DFT results

crystal, symmetry, case, method, remark, result
Pd15Bi4Sb, P4/mmm, -, DFT (r2SCAN), -, mean Bader basin volume (Pd) 16.5 Å³; mean Bader basin volume (Bi) 19.0 Å³; mean Bader basin volume (Sb) 17.3 Å³
monoclinic Mo2Ta5, "C2/m, #12", -, DFT (r2SCAN), -, shear modulus 81.0 GPa; Young's modulus 216 GPa; Poisson ratio 0.34; density 15.1 g/cm³; hydrostatic bulk modulus 220 GPa; universal anisotropy index 0.23
tetragonal GaCuAu2, "P4/mmm, #123", -, DFT (r2SCAN), -, volume 15.5 Å³ per atom
orthorhombic AlAu2Ba6, "Fmmm, #69", -, r2SCAN+rVV10, -, energy above hull 24 meV/atom; cohesive energy 3.14 eV/atom; density 5.47 g/cm³; formation energy with spin-orbit coupling -0.386 eV/atom
In2SeS, Pmn21, 2 + 2 superlattice, DFT (PBEsol), doubtful: it relaxed to a cell whose proportions differ from the given one's by over 8%, energy of formation -0.50 eV per atom
monoclinic UScK2Te4, "P2/m, #10", -, r2SCAN+rVV10, -, "electrons per atom (filled shells, K 3p) 6.0; band centre from the valence band top (filled shells, K 3p) -15.08 eV; electrons per atom (filled shells, Sc 3d) 1.6; band centre from the valence band top (filled shells, Sc 3d) -3.00 eV; electrons per atom (filled shells, U 6d) 2.1; electrons per atom (filled shells, U 5f) 3.2"
perovskite HfSrS3, "Pnma, #62", -, DFT (r2SCAN), -, electron Frohlich coupling 1.48; electron polaron binding 54 meV; electron polaron mass 0.56 m_e; hole Frohlich coupling 1.59; hole polaron binding 58 meV; hole polaron mass 0.70 m_e
CoBiTe, Pmn21, -, PET-OMat-S (machine-learned potential), without LO-TO splitting, top optical phonon 223 cm⁻¹
trigonal TiSTe, "P3m1, #156", in the unit cell of HfSTe, DFT (LDA), doubtful: the gap is so narrow that the bands may be crossed or inverted, theoretical band gap 0.08 eV
tetragonal Nb2Ta6NaGe8Sb8, "P4/nmm, #129", -, r2SCAN+rVV10, -, net moment 0.00 μB per atom
monoclinic Rb2OHBr, "P21/m, #11", S_Br defect, r2SCAN+rVV10 with HSE06 band edges, -, unpaired electrons (charge +1) 2; unpaired electrons (charge 0) 1; unpaired electrons (charge -1) 0.00
rhombohedral Ba3Sb2O8, "R-3m, #166", -, DFT (r2SCAN), -, energy above hull 60 meV/atom; cohesive energy 4.94 eV/atom; density 5.70 g/cm³; formation energy with spin-orbit coupling -2.326 eV/atom
monoclinic HfPbSiO5, "C2/c, #15", +0.75% biaxial strain parallel to (100), hybrid DFT (HSE06), -, theoretical smallest direct gap 4.914 eV; hole mass (harmonic mean over directions) 1.208 m_e
cubic AlIrCrTi, "F-43m, #216", -, DFT (r2SCAN), -, "sizes of spin moments (with spin-orbit coupling, Ti) 0.24 μB; net spin moment (with spin-orbit coupling) 2.00 μB per formula unit"
tetragonal Ni2TmP2, "I4/mmm, #139", -, DFT (r2SCAN), -, plasma frequency 4.22 eV; rms Fermi velocity 5.76 ×10⁵ m/s; resistivity times mean free path 16.3 ×10⁻¹⁶ Ω m²; lowest plasma frequency 4.03 eV; highest plasma frequency 4.57 eV; resistivity times mean free path along best axis 13.8 ×10⁻¹⁶ Ω m²
monoclinic V2InO6, "C2, #5", "(010)-oriented surface, V termination above 2 O, from the bulk band edges", r2SCAN+U, -, surface electron affinity 7.01 eV